Task: estimate the r2SCAN with spin–orbit coupling result for holes in LuAgSi (P-62m) (remark: The undoped crystal's own electrons and holes change the coefficient by 10 μV/K or more up to 10²¹ per cm³ at 300 K, up to 10²¹ at 600 K and up to 10²¹ at 900 K, and the second set's often at heavier doping and lower temperature too. Those values, of which some even have their sign reversed, hang on the overlap, and on giving electrons and holes the same relaxation time. r2SCAN can close a real gap. HSE06 gives these bands no gap).
Answer: Seebeck coefficient S at T = 300 K and doping concentration 1e+18 cm⁻³ -12 μV K⁻¹, Seebeck coefficient S at T = 300 K and doping concentration 1e+19 cm⁻³ -12 μV K⁻¹, Seebeck coefficient S at T = 300 K and doping concentration 1e+20 cm⁻³ -11 μV K⁻¹ and Seebeck coefficient S at T = 300 K and doping concentration 1e+21 cm⁻³ 23 μV K⁻¹

Q: What does r2SCAN with spin–orbit coupling give for holes in HgTeO3 (P-1)?
A: The Seebeck coefficient S at T = 300 K and doping concentration 1e+18 cm⁻³ is 617 μV K⁻¹, the Seebeck coefficient S at T = 300 K and doping concentration 1e+19 cm⁻³ is 419 μV K⁻¹, the Seebeck coefficient S at T = 300 K and doping concentration 1e+20 cm⁻³ is 222 μV K⁻¹ and the Seebeck coefficient S at T = 300 K and doping concentration 1e+21 cm⁻³ is 62 μV K⁻¹.

Q: What does HSE06 with spin–orbit coupling give for holes in Li5GaS4 (P2_1/m)?
A: The Seebeck coefficient S at T = 300 K and doping concentration 1e+18 cm⁻³ is 516 μV K⁻¹, the Seebeck coefficient S at T = 300 K and doping concentration 1e+19 cm⁻³ is 320 μV K⁻¹, the Seebeck coefficient S at T = 300 K and doping concentration 1e+20 cm⁻³ is 140 μV K⁻¹ and the Seebeck coefficient S at T = 300 K and doping concentration 1e+21 cm⁻³ is 44 μV K⁻¹.

Task: estimate the HSE06 with spin–orbit coupling result for free carriers (electrons) in BaAgSb (P6_3/mmc).
Answer: Seebeck coefficient S at T = 300 K and doping concentration 1e+18 cm⁻³ -482 μV K⁻¹, Seebeck coefficient S at T = 300 K and doping concentration 1e+19 cm⁻³ -287 μV K⁻¹, Seebeck coefficient S at T = 300 K and doping concentration 1e+20 cm⁻³ -116 μV K⁻¹ and Seebeck coefficient S at T = 300 K and doping concentration 1e+21 cm⁻³ -44 μV K⁻¹

Task: estimate the r2SCAN with spin–orbit coupling result for holes in ZnB4O7 (Cmcm).
Answer: Seebeck coefficient S at T = 300 K and doping concentration 1e+18 cm⁻³ 606 μV K⁻¹, Seebeck coefficient S at T = 300 K and doping concentration 1e+19 cm⁻³ 408 μV K⁻¹, Seebeck coefficient S at T = 300 K and doping concentration 1e+20 cm⁻³ 217 μV K⁻¹ and Seebeck coefficient S at T = 300 K and doping concentration 1e+21 cm⁻³ 69 μV K⁻¹

Task: estimate the HSE06 with spin–orbit coupling result for holes in SrAg2Se2 (P-3m1).
Answer: Seebeck coefficient S at T = 300 K and doping concentration 1e+18 cm⁻³ 442 μV K⁻¹, Seebeck coefficient S at T = 300 K and doping concentration 1e+19 cm⁻³ 265 μV K⁻¹, Seebeck coefficient S at T = 300 K and doping concentration 1e+20 cm⁻³ 153 μV K⁻¹ and Seebeck coefficient S at T = 300 K and doping concentration 1e+21 cm⁻³ 50 μV K⁻¹

Q: What does r2SCAN with spin–orbit coupling give for holes in BaP8 (P-1) (remark: The undoped crystal's own electrons and holes change the coefficient by 10 μV/K or more up to 10¹⁸ per cm³ at 900 K, and the second set's often at heavier doping and lower temperature too. Those values hang on the gap, and on giving electrons and holes the same relaxation time. r2SCAN usually makes a gap too narrow. HSE06 gives these bands a gap of 1.44 eV)?
A: The Seebeck coefficient S at T = 300 K and doping concentration 1e+18 cm⁻³ is 558 μV K⁻¹, the Seebeck coefficient S at T = 300 K and doping concentration 1e+19 cm⁻³ is 361 μV K⁻¹, the Seebeck coefficient S at T = 300 K and doping concentration 1e+20 cm⁻³ is 176 μV K⁻¹ and the Seebeck coefficient S at T = 300 K and doping concentration 1e+21 cm⁻³ is 32 μV K⁻¹.

Task: estimate the HSE06 with spin–orbit coupling result for free carriers (electrons) in β-TeO3.
Answer: Seebeck coefficient S at T = 300 K and doping concentration 1e+18 cm⁻³ -410 μV K⁻¹, Seebeck coefficient S at T = 300 K and doping concentration 1e+19 cm⁻³ -219 μV K⁻¹ and Seebeck coefficient S at T = 300 K and doping concentration 1e+20 cm⁻³ -73 μV K⁻¹

Task: estimate the HSE06 with spin–orbit coupling result for electrons in PbSb2Te4 (R-3m).
Answer: Seebeck coefficient S at T = 300 K and doping concentration 1e+18 cm⁻³ -205 μV K⁻¹, Seebeck coefficient S at T = 300 K and doping concentration 1e+19 cm⁻³ -95 μV K⁻¹ and Seebeck coefficient S at T = 300 K and doping concentration 1e+20 cm⁻³ -32 μV K⁻¹

Task: estimate the HSE06 with spin–orbit coupling result for electrons in In2GeTe4 (I-42m).
Answer: Seebeck coefficient S at T = 300 K and doping concentration 1e+18 cm⁻³ -385 μV K⁻¹, Seebeck coefficient S at T = 300 K and doping concentration 1e+19 cm⁻³ -209 μV K⁻¹, Seebeck coefficient S at T = 300 K and doping concentration 1e+20 cm⁻³ -74 μV K⁻¹ and Seebeck coefficient S at T = 300 K and doping concentration 1e+21 cm⁻³ -23 μV K⁻¹

Q: What does HSE06 with spin–orbit coupling give for electrons in CaHI (P4/nmm)?
A: The Seebeck coefficient S at T = 300 K and doping concentration 1e+18 cm⁻³ is -458 μV K⁻¹, the Seebeck coefficient S at T = 300 K and doping concentration 1e+19 cm⁻³ is -264 μV K⁻¹, the Seebeck coefficient S at T = 300 K and doping concentration 1e+20 cm⁻³ is -100 μV K⁻¹ and the Seebeck coefficient S at T = 300 K and doping concentration 1e+21 cm⁻³ is -30 μV K⁻¹.

Task: estimate the r2SCAN with spin–orbit coupling result for free carriers (electrons) in NaYS2 (R-3m).
Answer: Seebeck coefficient S at T = 300 K and doping concentration 1e+18 cm⁻³ -540 μV K⁻¹, Seebeck coefficient S at T = 300 K and doping concentration 1e+19 cm⁻³ -343 μV K⁻¹, Seebeck coefficient S at T = 300 K and doping concentration 1e+20 cm⁻³ -160 μV K⁻¹ and Seebeck coefficient S at T = 300 K and doping concentration 1e+21 cm⁻³ -45 μV K⁻¹